| Crystal | Space group | System | Functional | Intragranular κ$_{lat}$ along the a axis (grain size 100 nm) [W/(m·K)] | κ$_{L}$ along b in a single 100 nm grain [W/(m·K)] | c-axis κ$_{ph}$ within one 100 nm crystallite [W/(m·K)] |
|---|---|---|---|---|---|---|
| Gd3BiO7 | P-1 | at 300 K | DFT-r2SCAN | 2.0 | 2.2 | 2.3 |
| AuLaOS | Cmme, no. 67 | 600 K | DFT-r2SCAN | 1.9 | 2.3 | 0.56 |
| MgZnSi2P4 | I-4 | at 600 K | DFT-r2SCAN | 4.4 | 4.4 | 4.1 |
| AlAgSiTe$_{4}$ | I-4, no. 82 | 300 K | r2SCAN+rVV10 | 1.5 | 1.5 | 1.4 |
| LuAlO3 | Pnma | at 300 K | DFT-r2SCAN | 5.8 | 6.6 | 6.2 |
| HgMg$_{4}$S$_{5}$ | R3m, no. 160 | 300 K | DFT-r2SCAN | 7.4 | 7.4 | 0.69 |
| pseudocubic In$_{2}$CdSe$_{4}$ | - | 600 K | r2SCAN+rVV10 | 1.6 | 1.6 | 1.0 |
| SbAsP2 | Cm | at 300 K | r2SCAN+rVV10 | 1.4 | 14 | 3.1 |
| Bi$_{2}$EuO$_{4}$Cl | P4/mmm, no. 123 | 600 K | DFT-r2SCAN | 4.2 | 4.2 | 0.61 |
| VO$_{3}$H$_{2}$ | C2/c, no. 15 | 300 K | r2SCAN+U+rVV10 | 9.5 | 14 | 17 |
| GaAuO$_{2}$ | R-3m, no. 166 | 300 K | DFT-r2SCAN | 13 | 13 | 12 |
| MgGeF$_{6}$ | R-3, no. 148 | 300 K | DFT-r2SCAN | 5.5 | 5.5 | 7.0 |
| Cu$_{2}$BaTe$_{2}$ | Pnma, no. 62 | 300 K | r2SCAN+rVV10 | 0.34 | 0.61 | 0.46 |
| Y$_{2}$Te$_{4}$O$_{11}$ | C2/c, no. 15 | 600 K | DFT-r2SCAN | 1.8 | 1.4 | 1.3 |
| YSc3(BO3)4 | P-1 | at 300 K | DFT-r2SCAN | 5.9 | 5.1 | 5.2 |
| monoclinic Ga$_{2}$CaO$_{4}$ | - | 300 K | DFT-r2SCAN | 1.6 | 1.8 | 2.0 |